DFT results

TiO(SO4) (space group Cmc21) was studied in r2SCAN+D4, where its unit-cell volume equals 375.2 Å³, its number of atoms in the cell equals 28 and its volume per atom equals 13.40 Å³.

vanadium dichloride (VCl2) (space group P-31c, trigonal) was studied in r2SCAN+rVV10, where its cell volume V equals 372.1 Å³ and its number of formula units Z equals 6.

PbZnAg2Te4 (space group I-4, tetragonal) was studied in SevenNet-0 (machine-learned potential), where its unit-cell volume (Z = 2) equals 555.6 Å³.

InGaO2 (space group R3m) was studied in PBEsol, where its unit-cell volume (hexagonal axes) equals 191.5 Å³ and its number of formula units Z equals 3.

WCu (space group P4/mmm, tetragonal) was studied in r2SCAN, where its cell volume (2 atoms) equals 27.45 Å³.

Sn2Pd2Ce (space group P4/nmm, tetragonal) was studied in r2SCAN, where its conventional cell volume (10 atoms) equals 224.7 Å³.

MoTa2SiC4 (space group P3m1, trigonal) was studied in PBEsol, where its volume of the unit cell equals 101.7 Å³ and its number of atoms in the cell equals 8.

Within r2SCAN, zinc metastannate (ZnSnO3) (space group C2/m, monoclinic) is found to have a unit-cell volume (Z = 4) of 243.9 Å³.